When Ta2PtGe2 [C2/m] is calculated with r²SCAN, the volume of the conventional unit cell (Z = 4) is 330.8 Å³.

When tetragonal PrFe2C2 [I4/mmm, tetragonal] is calculated with optPBE-vdW (remark: doubtful), the volume of the conventional unit cell is 118.0 Å³ and the number of atoms in the cell is 10.

When monoclinic K3Cu2Au11 [P21/m, monoclinic] is calculated with r²SCAN, the volume of the conventional unit cell is 672.3 Å³ and the number of formula units Z is 2.

When ZnIn2S4 [I-4] is calculated with r²SCAN, the volume of the conventional unit cell is 338.3 Å³ and the number of formula units Z is 2.

We ran vdW-DF-C09 on trigonal Ga6P2BiSb3 [P3m1, trigonal] and found that its volume of the conventional unit cell (12 atoms) is 322.0 Å³.

We ran r²SCAN on tetragonal MoFe3Ni12 [P4/mmm, tetragonal] and found that its volume of the conventional unit cell (16 atoms) is 176.8 Å³.

When monoclinic K2Li2HfSe4 [C2/m, monoclinic] is calculated with r²SCAN, the volume of the conventional unit cell is 436.0 Å³ and the number of atoms in the cell is 18.

When tetragonal YCrCo6 [P4/mmm, tetragonal] is calculated with r²SCAN (remark: doubtful), the volume of the conventional unit cell is 102.1 Å³ and the number of formula units Z is 1.

We ran PET-MAD-S 1.6 (machine-learned potential) on orthorhombic Cd2Sn2SSe2Te [Pmm2, orthorhombic] and found that its volume of the conventional unit cell is 206.8 Å³ and its number of formula units Z is 1.

When orthorhombic TaTiRu3 [Cmcm, orthorhombic] is calculated with PET-MAD-S 1.6 (machine-learned potential), the volume of the conventional unit cell is 300.5 Å³ and the number of formula units Z is 4.

When monoclinic BaMn2Ru4O11 [Cc, monoclinic] is calculated with r2SCAN+U, the volume of the conventional unit cell (Z = 4) is 838.8 Å³ and the volume per atom is 11.65 Å³.

We ran r²SCAN on orthorhombic AgZnCdTlS4 [Aem2, orthorhombic] and found that its volume of the conventional unit cell (32 atoms) is 764.8 Å³.

When Ca5Pb4Al [P4/mmm] is calculated with r²SCAN, the volume of the conventional unit cell is 289.1 Å³ and the number of atoms in the cell is 10.

We ran PBEsol on tetragonal Ti2InGe [P4/mmm, tetragonal] and found that its volume of the conventional unit cell is 67.32 Å³ and its number of formula units Z is 1.

We ran PBEsol on trigonal MgCdS2 [P3m1, trigonal] and found that its volume of the conventional unit cell is 95.86 Å³, its number of formula units Z is 1 and its volume per atom is 23.97 Å³.

When tetragonal Mo5B2As [I4/mcm, tetragonal] is calculated with r2SCAN+SOC, the volume of the conventional unit cell is 410.5 Å³, the number of formula units Z is 4 and the volume per atom is 12.83 Å³.

We ran PBE on AcTc4Si2 [Cmmm] and found that its volume of the conventional unit cell (14 atoms) is 251.0 Å³.

When SnSi2Ge3 [P3m1] is calculated with PBE, the volume of the conventional unit cell is 294.0 Å³ and the number of formula units Z is 2.

When ZrNi2Hg3 [P6/mmm] is calculated with PET-OMat-S (machine-learned potential), the volume of the conventional unit cell (Z = 1) is 113.4 Å³ and the volume per atom is 18.91 Å³.

When LiPdF3 [Immm] is calculated with r²SCAN, the volume of the conventional unit cell (20 atoms) is 246.6 Å³.

We ran MS2 on cubic ScIrSn [F-43m, cubic] and found that its volume of the conventional unit cell is 252.4 Å³ and its number of formula units Z is 4.

When orthorhombic LiAgGa2Sn2Se8 [Imm2, orthorhombic] is calculated with PBEsol, the volume of the conventional unit cell is 661.4 Å³, the number of formula units Z is 2 and the volume per atom is 23.62 Å³.

We ran PBEsol on tetragonal La2NiZnSb4 [P-4m2, tetragonal] and found that its volume of the conventional unit cell (8 atoms) is 192.6 Å³.

We ran PBEsol on PbZrO3 [Amm2] and found that its volume of the conventional unit cell (Z = 2) is 144.8 Å³ and its volume per atom is 14.48 Å³.